Simulation summary

Calculations on Br4PoZn3 (No. 1) with r2SCAN+rVV10 yield a total magnetization per formula unit of 0.00 μB.

Calculations on Au2InMn (No. 10) with r2SCAN meta-GGA yield a total magnetization per formula unit of 4.34 μB.

With r2SCAN+rVV10, we obtain for ClO3TeY3 (No. 160) a total magnetization per formula unit of 0.00 μB.

With r2SCAN meta-GGA, we obtain for In3Rh4Sc (No. 229) a total magnetization per formula unit of 0.00 μB.

Calculations on LiLuNiSn (No. 216) with r2SCAN+rVV10 yield a total magnetization per formula unit of 0.00 μB.

Calculations on Co2Rh (No. 164) with PBE+rVV10L yield a total magnetization per formula unit of 3.44 μB.

Calculations on delafossite AgFeO2 (R-3m) with r2SCAN+U yield a total magnetization per formula unit of 0.00 μB.

Calculations on CsMnSe2 (No. 119) with BEEF-vdW yield a total magnetization per formula unit of 4.0 μB.

With r2SCAN meta-GGA, we obtain for ErCuAs2 (P4/nmm) (remark: 4f moments left out) a total magnetization per formula unit of 0.00 μB.

With r2SCAN+rVV10, we obtain for TlLaP2Se6 (P21/c) a total magnetization per formula unit of 0.00 μB.

Calculations on C4H6O3N2 (No. 19) with r2SCAN+D4 yield a total magnetization per formula unit of 0.00 μB.

Calculations on AgS2Sc (No. 122) with r2SCAN meta-GGA yield a total magnetization per formula unit of 0.00 μB.

With r2SCAN+rVV10, we obtain for AuCl6FeK2 (No. 14) a total magnetization per formula unit of 0.00 μB.

Calculations on SrBe2As2 (P-3m1) with r2SCAN meta-GGA yield a total magnetization per formula unit of 0.00 μB.

With r2SCAN meta-GGA, we obtain for ZrMoN (P-62m) a total magnetization per formula unit of 0.00 μB.

With DFT (PBE), we obtain for B2 FeRh (No. 221) a total magnetization per formula unit of 4.26 μB.